melt-quenched amorphous Zr0.72Si0.28O2 by r2SCAN meta-GGA (remark: a learned potential made the glass) → static relative permittivity ε_r 16.012
melt-quenched amorphous Zn0.58In0.24Ge0.12Sn0.06O1.3 by r2SCAN meta-GGA (remark: a learned potential made the glass) → static relative permittivity ε_r 13.657
amorphous Ge32As13Se55 by r2SCAN meta-GGA (remark: a learned potential made the glass) → static relative permittivity ε_r 12.723
melt-quenched amorphous Ta0.59Ge0.21Hf0.2O2.295 by r2SCAN meta-GGA (remark: a learned potential made the glass) → static relative permittivity ε_r 13.750
melt-quenched amorphous Ge0.42Te0.19Se0.39 by r2SCAN meta-GGA (remark: a learned potential made the glass) → static relative permittivity ε_r 18.491
melt-quenched amorphous Sn0.59Al0.27In0.14O1.795 by r2SCAN meta-GGA (remark: a learned potential made the glass) → static relative permittivity ε_r 12.699
melt-quenched amorphous Al0.53Ti0.47O1.735 by r2SCAN meta-GGA (remark: a learned potential made the glass) → static relative permittivity ε_r 16.806
amorphous Si59Al28La13 oxynitride with 26% N by r2SCAN meta-GGA (remark: a learned potential made the glass) → static relative permittivity ε_r 9.293
melt-quenched amorphous Si0.64Al0.2Zr0.16O1.9 by r2SCAN meta-GGA (remark: a learned potential made the glass) → static relative permittivity ε_r 5.610
amorphous Al49Zn40Si11 oxide by r2SCAN meta-GGA (remark: a learned potential made the glass) → static relative permittivity ε_r 9.238
melt-quenched amorphous Hf0.66Zr0.26La0.08O1.96 by r2SCAN meta-GGA (remark: a learned potential made the glass) → static relative permittivity ε_r 19.980
amorphous Al95La5 oxide by r2SCAN meta-GGA (remark: a learned potential made the glass) → static relative permittivity ε_r 9.29
melt-quenched amorphous Ge0.11Si0.29Te0.6 by r2SCAN meta-GGA (remark: a learned potential made the glass) → static relative permittivity ε_r 11.714
amorphous Si57P16Ti15La12 oxide by r2SCAN meta-GGA (remark: a learned potential made the glass) → static relative permittivity ε_r 6.852
melt-quenched amorphous AlLaBOxNy (Al:La:B = 79:14:7, O:N = 90:10) by r2SCAN meta-GGA (remark: a learned potential made the glass) → static relative permittivity ε_r 10.933
melt-quenched amorphous Si0.41Y0.33Al0.26O1.705 by r2SCAN meta-GGA (remark: a learned potential made the glass) → static relative permittivity ε_r 9.749